Calculated properties

ErNi10Si2 [P4/nmm]
functional: r2SCAN
remark: 4f levels left out
calculated band gap: 0.00 eV

Sr2NiWO6 [I4/m], (1 0 0) slab
functional: r2SCAN
surface energy: 1.16 J/m2

Pd2Cu13 [P-1], (1 -2 1) slab
functional: r2SCAN
work function: 4.82 eV

Au5Zn4Ga [P4/mmm]
functional: r2SCAN
calculated band gap: 0.00 eV